First-principles data

revPBE run on SrO2 [Cmcm] finished: volume of the conventional unit cell (12 atoms) = 216.6 Å³
PBE run on HfCrGe [P-62m, hexagonal] finished: conventional cell volume (Z = 3) = 146.8 Å³
r2SCAN+U run on cobalt trifluoride [C2/c, monoclinic] finished: unit cell volume (16 atoms) = 192.2 Å³, volume per atom = 12.01 Å³
r²SCAN run on YZnSn [P63/mmc] finished: unit-cell volume (6 atoms) = 135.1 Å³
PBEsol run on YSc4AlN6 [P3m1, trigonal] (remark: doubtful: it relaxed to a cell whose proportions differ from the given one's by over 8%) finished: volume of the unit cell (Z = 1) = 134.2 Å³
r²SCAN run on Lu3BC3 [Cmcm, orthorhombic] finished: cell volume = 387.0 Å³, number of formula units Z = 4
PBEsol run on B2 CuTi [Pm-3m] finished: conventional cell volume (2 atoms) = 28.13 Å³, volume per atom = 14.07 Å³
rev-vdW-DF2 run on Cd2ZnO3 [P4mm, tetragonal] finished: cell volume V = 155.1 Å³, number of atoms in the cell = 12